DFT results

GGA-PBEsol gives CdMn4Se4Te (Cm) (remark: not the ground state) a cell volume V (20 atoms) of 527.4 Å³ and a volume per atom of 26.37 Å³.
r2SCAN+rVV10 gives Ba2AuN (Cmcm) a unit-cell volume of 428.3 Å³ and a number of atoms in the cell of 16.
r²SCAN gives LaY9Si8 (P21) a cell volume V (36 atoms) of 856.4 Å³.
r2SCAN+rVV10 predicts that In2TiSe3 (P21/m) has a cell volume V (12 atoms) of 296.7 Å³.
r2SCAN+SOC predicts that HfTi3CN2 (Imm2) has a cell volume V of 165.0 Å³ and a number of atoms in the cell of 14.
r²SCAN gives NiGeO2 (P1) a conventional cell volume (8 atoms) of 93.36 Å³.
r²SCAN gives Gd2Ni8SiGe (Immm) a cell volume of 327.3 Å³, a number of formula units Z of 2 and a volume per atom of 13.64 Å³.
r²SCAN gives Cr3Ir (Pm-3m) a unit-cell volume of 48.86 Å³ and a number of formula units Z of 1.
GGA-PBEsol gives hcp Ag (P63/mmc) a volume of the unit cell of 33.37 Å³ and a number of atoms in the cell of 2.
vdW-DF predicts that YScCSe (P-3m1) has a cell volume (8 atoms) of 152.9 Å³.
GGA-PBEsol gives Cu4NiAl5 (P4/mmm) a unit-cell volume (10 atoms) of 126.1 Å³.
r²SCAN predicts that TiAuAl (I4mm) has a cell volume V (6 atoms) of 96.98 Å³.
GGA-PBE gives WCrAl8 (C2/m) a volume of the conventional unit cell (20 atoms) of 302.3 Å³.
r2SCAN+rVV10 predicts that Fr2RbYBr6 (Fm-3m) has a unit cell volume of 1679 Å³, a number of formula units Z of 4 and a volume per atom of 41.97 Å³.
GGA-PBEsol gives Nb3PtC2 (P6_3/mmc) a unit cell volume (12 atoms) of 157.4 Å³.
r2SCAN+rVV10 gives Ca3Ce2ThP6 (C2/m) a unit cell volume of 595.2 Å³, a number of atoms in the cell of 24 and a volume per atom of 24.80 Å³.
rVV10 predicts that SnPt3Te8 (C2/m) has a unit cell volume of 673.3 Å³ and a number of formula units Z of 2.
PET-OMat-S (machine-learned potential) gives orthorhombic lanthanum iron oxide (Pnma) (remark: not the ground state) a unit-cell volume of 251.6 Å³, a number of atoms in the cell of 20 and a volume per atom of 12.58 Å³.
HSE predicts that CoNi3Mn2 (P3m1) (remark: doubtful) has a volume of the unit cell of 80.75 Å³, a number of atoms in the cell of 6 and a volume per atom of 13.46 Å³.
GGA-PBEsol predicts that Pt3Pd5 (I-4m2) has a unit-cell volume of 234.6 Å³ and a number of formula units Z of 2.
r²SCAN predicts that HfSnTe4 (I-4) has a unit-cell volume of 481.6 Å³, a number of atoms in the cell of 12 and a volume per atom of 40.13 Å³.
vdW-DF2 predicts that bismuthinite (Bi2S3) (Pnma) has a volume of the conventional unit cell (20 atoms) of 579.2 Å³.
r²SCAN gives MgBe2Se3 (Cc) a conventional cell volume of 478.1 Å³ and a number of atoms in the cell of 24.
r²SCAN predicts that Ca2NiAs (Cmcm) has a unit-cell volume (16 atoms) of 336.8 Å³.
GGA-PBEsol predicts that HoNiSb (F-43m) has a conventional cell volume (12 atoms) of 246.0 Å³.
MACE-MPA-0 (machine-learned potential) predicts that HfTi2N3 (P-3m1) has a cell volume of 61.95 Å³ and a number of atoms in the cell of 6.
r²SCAN gives TiZn (P4/mmm) a unit cell volume (Z = 1) of 30.72 Å³ and a volume per atom of 15.36 Å³.
r²SCAN predicts that Nb3In (Cmcm) has a volume of the unit cell of 299.7 Å³ and a number of atoms in the cell of 16.
r²SCAN predicts that HfRuGa3 (Pm-3m) has a volume of the conventional unit cell of 238.8 Å³, a number of atoms in the cell of 15 and a volume per atom of 15.92 Å³.
r²SCAN predicts that ReNi8 (I4/mmm) has a cell volume V of 195.2 Å³ and a number of atoms in the cell of 18.
GGA-PBEsol predicts that HgCN2 (C2/m) has a unit cell volume of 111.5 Å³, a number of atoms in the cell of 8 and a volume per atom of 13.93 Å³.
GGA-PBEsol predicts that ScZr2Mg (I-4m2) has a unit cell volume of 174.8 Å³, a number of formula units Z of 2 and a volume per atom of 21.85 Å³.